When Y2TiSi2 (space group P4/mbm) is calculated with r²SCAN, the net spin moment is 0.00 μB per atom. When Cu2Ba3O5 (space group Immm) is calculated with Boltzmann equation in the hybrid HSE06, the proportion of κ_lat carried by interband phonon tunnelling at room temperature in HSE06 is 8.10 % and the mean phonon Γ/ω (HSE06, 300 K) is 3.5 %. When HfMgK2S4 (space group P2/m) is calculated with r²SCAN, the non-SOC r2SCAN band gap is 1.77 eV. We ran r²SCAN on RhRuTi2 (space group P4/mmm) and found that its modulus of elasticity in shear is 81.0 GPa, its Young's modulus is 216 GPa, its Poisson's ratio (μ) is 0.33, its ρ is 8.55 g/cm³, its hydrostatic bulk modulus is 218 GPa and its universal elastic anisotropy index is 0.03. We ran r2SCAN+U+rVV10 on CrK2Br4 (space group P4/mmm) and found that its antiferromagnetic transition temperature is 25 K, its mean-field critical temperature is 72 K, its θCW is -73 K, its energy span of the magnon dispersion is 9.3 meV, its highest magnon speed is 5.7 km/s and its smallest spin wave velocity is 2.0 km/s. When FeCu2Cl6 (space group P-1) is calculated with r2SCAN+U+rVV10, the me* (DOS) is 8.0 m0, the effective DOS Nc (T = 300 K) is 5.7e+20 cm⁻³, the energy separation to the next conduction band of the same spin is 0.67 eV, the effective mass of holes is 4.8 m0, the hole DOS mass mdh is 7.9 m0 and the hole effective density of states (Nv) at room temperature is 5.6e+20 cm⁻³. When the (110) facet of Heusler AlNi2Sc (AlNi2Sc termination above AlNi2Sc) is calculated with r²SCAN, the displacement of surface scandium atoms away from the middle of the slab is 0.14 angstrom, the displacement of surface nickel atoms away from the middle of the slab is -0.18 angstrom and the displacement of surface aluminum atoms away from the middle of the slab is -0.06 angstrom. We ran rVV10 on vanadium diselenide (space group P63mc) (remark: without LO-TO splitting) and found that its highest-frequency Γ mode without LO–TO splitting is 318 cm-1. When Ba2LaCu2CoO7 (space group Pmmm) is calculated with r2SCAN+U, the mh* (∥ b) is 0.42 m0 and the effective hole mass parallel to a is 0.44 m0. When SnScS3 (space group R-3) is calculated with r2SCAN+rVV10, without spin-orbit coupling, at 300 K, the DOS effective mass of electrons mde is 3.24 m0 and the hole density-of-states effective mass is 3.74 m0. We ran r2SCAN+rVV10 on hexagonal Si3N4 (10-10) on a Bi2GeTe4 (0001) substrate and found that its work of separation W_sep is 0.710 J m-2, its shortest film–substrate distance is 2.19 angstrom and its interfacial dipole energy is 0.697 eV. When Al12Pt7Ba2 (space group P-6) is calculated with r²SCAN, the abs. cross section per particle volume (small sphere in water, 400–700 nm) is 18 μm²/μm³ and the abs. cross section per particle volume (small sphere in water, 700–1350 nm) is 4.9 μm²/μm³.